Calculated properties

[r²SCAN+rVV10] CsYCdSe3 (space group Cmcm, orthorhombic): cohesive energy = 4.04 eV per atom